DFT-r2SCAN predicts that K2PdF6 (P-3m1, No. 164) has a hole mass (in the ab plane) of 11 m_e and a hole mass (along c) of 3.9 m_e.
DFT-r2SCAN predicts that Sr5Ga2F16 (Ccce, No. 68) has a hole mass (along b) of 15 m_e, a hole mass (along a) of 27 m_e and a hole mass (along c) of 48 m_e.
r2SCAN+rVV10 predicts that Yb(O2)F2 (C2/m) has a hole mass (at 16° from the normal to the ab plane) of 2.3 m_e, a hole mass (along b) of 8.9 m_e and a hole mass (at 16° from a) of 38 m_e.
r2SCAN+rVV10 gives CuRe2O8·4H2O (P-1, No. 2) a hole mass (at 17° from [111]) of 12 m_e and a hole mass (at 10° from [10−1]) of 47 m_e.
r2SCAN+rVV10 gives CsRbAg2HfSe4 (P2, No. 3) a hole mass (along a) of 0.59 m_e, a hole mass (along b) of 0.65 m_e and a hole mass (normal to the ab plane) of 6.5 m_e.
DFT-r2SCAN predicts that Li4Bi2O5 (P-1, No. 2) has a hole mass (at 19° from [111]) of 1.6 m_e, a hole mass (at 24° from [1−1−1]) of 2.5 m_e and a hole mass (at 16° from [01−1]) of 3.0 m_e.
r2SCAN+rVV10 predicts that Cs2Cu2US4 (C2/m, No. 12) has a hole mass (along b) of 0.64 m_e.
r2SCAN+rVV10 gives CaHCl2 (C2/m, No. 12) a hole mass (at 8° from the normal to the bc plane) of 1.9 m_e, a hole mass (along b) of 5.1 m_e and a hole mass (at 8° from c) of 6.6 m_e.